## NaHgCdGaPo4 in I-4
HSE06+D3 results
unit cell volume: 570.4 Å³
number of formula units Z: 2

## Zr$_{5}$F$_{16}$ in No. 126
DFT (r2SCAN) results
unit-cell volume: 487.6 Å³
number of atoms in the cell: 42

## Al$_{16}$HgNi$_{31}$Hf$_{16}$ in No. 119
DFT (LDA) results
volume of the unit cell: 1716 Å³
number of formula units Z: 2

## SbB$_{3}$N$_{4}$ in No. 187
rev-vdW-DF2 results
volume of the unit cell: 90.90 Å³
number of atoms in the cell: 8

## NaLiZnSe2 in P3m1
DFT (PBEsol) results
unit-cell volume: 103.1 Å³
number of atoms in the cell: 5

## rutile PbO$_{2}$
PET-OMAD-S (machine-learned potential) results
unit cell volume: 85.84 Å³
number of formula units Z: 2

## NiV$_{4}$Ta in No. 65
PET-OMat-S (machine-learned potential) results
volume of the unit cell (Z = 2): 165.9 Å³

## Nb$_{3}$Hf$_{5}$C$_{8}$ in No. 123
PET-MAD-S 1.6 (machine-learned potential) results
conventional cell volume (16 atoms): 192.0 Å³

## GaY$_{2}$Si in No. 6
DFT (PBEsol) results
remark: doubtful: it relaxed to a cell whose proportions differ from the given one's by over 8%
unit-cell volume: 88.43 Å³
number of atoms in the cell: 4

## Ni$_{8}$CoFe$_{2}$Mn in No. 47
DFT (LDA) results
volume of the unit cell: 123.5 Å³
number of formula units Z: 1
volume per atom: 10.29 Å³

## V4InO10 in C2/m
PBE+U results
unit cell volume (30 atoms): 424.5 Å³
volume per atom: 14.15 Å³

## orthorhombic Ni$_{2}$Si
DFT (r2SCAN) results
unit cell volume (Z = 4): 127.8 Å³

## NH$_{4}$P$_{4}$NH$_{2}$I$_{8}$ in No. 1
r²SCAN+D4 results
unit cell volume (20 atoms): 555.6 Å³
volume per atom: 27.78 Å³

## GaPtTiLi in No. 215
DFT (PBEsol) results
unit-cell volume: 227.0 Å³
number of formula units Z: 4

## Mg3Al in Fmmm
DFT (LDA) results
conventional cell volume: 328.3 Å³
number of formula units Z: 4
volume per atom: 20.52 Å³

## MoTa$_{3}$N$_{2}$ in No. 156
DFT (r2SCAN) results
unit-cell volume (6 atoms): 78.54 Å³

## K$_{2}$S in No. 225
BLYP results
unit cell volume (Z = 4): 433.3 Å³

## AcLi$_{2}$RbSb$_{2}$ in No. 12
r²SCAN+D3(BJ) results
unit cell volume: 376.6 Å³
number of atoms in the cell: 12

## MnFe$_{2}$Si in No. 225
r²SCAN+rVV10 results
unit cell volume: 171.4 Å³
number of atoms in the cell: 16

## tetragonal BiOI in P4/nmm
r²SCAN+rVV10 results
cell volume (Z = 2): 147.1 Å³

## InNi$_{3}$ in No. 194
DFT (r2SCAN) results
cell volume (Z = 2): 101.5 Å³

## Zn$_{6}$SSe$_{5}$ in No. 8
Stillinger-Weber (force field) results
unit cell volume: 535.3 Å³
number of formula units Z: 2

## Mg2CdZnTe4 in Pmm2
r²SCAN0 results
unit cell volume: 259.5 Å³
number of formula units Z: 1

## YMn4Th3N8 in P4/mmm
DFT (r2SCAN) results
unit cell volume (16 atoms): 205.0 Å³
volume per atom: 12.81 Å³